Computed values

According to PET-OMat-S (machine-learned potential), ordered Zn0.25Cd0.75S0.25Te0.75 (space group R3m) has a lowest optical phonon frequency at Γ (imaginary shown as negative) of 24.60 cm-1.
At the r2SCAN meta-GGA level, Ta3Nb4Mo (space group P4/mmm) shows a σ_abs/V for a small spherical nanoparticle in water at λ = 400–700 nm of 13 μm²/μm³ and a σ_abs/V for a small spherical nanoparticle in water at λ = 700–1350 nm of 5.2 μm²/μm³.
At the DFT (PBEsol) level, the neutral Ti vacancy (VTi) (13-fold site) in Ti6NiBi2 (space group P31m) (27-atom cell, μi = μi(pure element)) shows a formation energy of 1.79 eV.
According to r²SCAN+rVV10 with HSE06 band edges, the cubic KCl(110)/rhombohedral RbTbS2(10-14) heterojunction (remark: 4f levels left out) has a valence band offset ΔEv (positive if lower in RbTbS2) of -2.21 eV and a conduction band offset ΔEc (positive if lower in RbTbS2) of 1.26 eV.
According to r²SCAN with HSE06 band edges, a H interstitial (H_{i}) in Ba3ZnNb2O9 (space group P-3m1) has an unpaired-electron count n_unp at a net charge of +1 of 0.00, an unpaired-electron count n_unp at a net charge of 0 of 1 and an unpaired-electron count n_unp at a net charge of -1 of 0.00.
According to r²SCAN+rVV10 shifted to the HSE06 gap, LiBaLuSe3 (space group Cmcm) has a refractive index n along [100] at λ = 589 nm of 2.60, a refractive index at 589 nm for light polarized along b of 2.51 and a RI at 589 nm (along c) of 2.54.
According to PBEsol+DMFT at 600 K with a fixed double counting, NiTi6N7 (space group I4/mmm) has a magnetic-ion PDOS normalized to the total DOS at the poorer DMFT gap edge (0 when the gap is absent or determined by a wide band) of 0.00 %.
At the r²SCAN+U level, FrLiWO4 (space group I-4) shows an average Bader volume of Fr of 41.6 Å^3, an average Bader volume of Li of 2.9 Å^3, an average Bader volume of W of 12.1 Å^3 and an average Bader volume of O of 19.8 Å^3.
At the HSE06 hybrid DFT level, SrHfO3 (space group R-3c) shows a calculated bandgap of 5.72 eV. In the lab, SrHfO3 (cubic perovskite, Pm-3m) shows a band gap of 6.1 eV.
According to G₀W₀@HSE06, Rb3SeS2 (space group P321) has a smallest direct quasiparticle gap from G0W0 on top of HSE06 of 4.10 eV and an Eg^dir − Eg (HSE06+G0W0) of 0.24 eV.
According to r²SCAN+rVV10, orthorhombic BaI2(001) covered by CaCu5-type ThIr5(10-10) (remark: this method failed a lab check: work of separation) has a W_sep of 1.12 J m⁻².
At the r2SCAN meta-GGA level, Mg2Ti3 (space group C2/m) shows a ΔEf of 0.02 eV/atom.